[r²SCAN+rVV10] cubic MgTe₂(110)/cubic ZnSe(110) junction: separation work = 0.464 J/m², shortest interatomic distance across the interface = 2.63 Å, dipole-induced potential shift at the interface = -0.280 eV